DFT (r2SCAN) predicts that Li3Ti4O8 (space group R-3m) has a CIELAB chroma of 43, a lightness L* of 46, a CIE a* of 38, a b* of 21 and a solar absorptivity of a planar surface of 70 %.
DFT (r2SCAN) predicts that MgPt5P (space group P4/mmm) has a ħω_p,a of 4.4 eV and a plasma frequency ωp along c of 4.5 eV.
hybrid DFT (HSE06) gives a nitrogen dopant on an oxygen site in cassiterite (SnO2) a metastable (2+/3+) thermodynamic transition level above the valence band edge of 0.74 eV, a metastable (2+/3+) thermodynamic transition level below the conduction band edge of 2.10 eV, a metastable (+/2+) thermodynamic transition level above the valence band edge of 1.02 eV, a metastable (+/2+) thermodynamic transition level below the conduction band edge of 1.82 eV, a metastable (0/+) thermodynamic transition level above the valence band edge of 0.32 eV and a metastable (0/+) thermodynamic transition level below the conduction band edge of 2.53 eV.
DFT (r2SCAN) predicts that CaAg2Zn3 (space group P6/mmm) has a second-order elastic constant C11 of 112 GPa, a second-order elastic constant C12 of 49.5 GPa, a second-order elastic constant C13 of 53.5 GPa, a second-order elastic constant C33 of 154 GPa and a second-order elastic constant C44 of 29.2 GPa.
HISS predicts that a sheet of Bi2Sb4S4Te5 has a calculated max. energy gap near EF of 1.115 eV and a calculated E_gap (HOMO-LUMO) of 1.115 eV.
DFT (r2SCAN) gives MnPdAl2 (space group P4/mmm) a volume dependence of the magnetic moment, ∂ln m/∂ln V of 0.84 and a bulk modulus of 130 GPa.
DFT (r2SCAN) predicts that Ba5AuIn4 (space group P4/mmm) has a barium 5d density of states at the Fermi energy per eV per barium atom of 0.57, a gold 5d density of states at the Fermi energy per eV per gold atom of 0.034, an indium 5s density of states at the Fermi energy per eV per indium atom of 0.041 and an indium 5p density of states at the Fermi energy per eV per indium atom of 0.73.
r2SCAN+rVV10 gives KAgTeBr6 (space group P312) an effective mass of conduction electrons within the a–b plane of 1.9 m₀ and an electron effective mass along the c axis of 0.96 m₀.
DFT (r2SCAN) gives NiRhPt (space group Cm) a second-order elastic constant C11 of 364 GPa, a second-order elastic constant C12 of 188 GPa, a second-order elastic constant C13 of 147 GPa, a second-order elastic constant C22 of 341 GPa, a second-order elastic constant C23 of 181 GPa and a second-order elastic constant C33 of 391 GPa.
r2SCAN+U predicts that K2AgPuCl6 (space group P21/c) has a mean Bader effective charge QB of K of 0.88 e, a mean Bader effective charge QB of Ag of 0.65 e, a mean Bader effective charge QB of Pu of 2.04 e and a mean Bader effective charge QB of Cl of -0.74 e.
SCAN0 predicts that Mo3S3Se2Te (space group Cm) (under biaxial strain of -1.5% in the (001) plane) has a calculated Eg of 2.15 eV.
r2SCAN+U shifted to the HSE06 gap predicts that Th2S3-type Ti2O3 (space group Pnma) has a refractive index at 589 nm for light polarized along a of 4.14, a refractive index for 589 nm light polarised parallel to the b-axis of 4.55 and a refractive index at 589 nm for light polarized along c of 3.96.